At the r²SCAN level, a (0001)-oriented Mn$_3$Ir surface [P6$_3$/mmc, no. 194] shows a specific surface energy of 1.76 J/m^2.
At the r²SCAN level, a (101)-oriented niobium(IV) oxide surface [I4$_1$/amd, no. 141] (terminated by O over NbO) shows a specific surface energy of 0.94 J/m^2.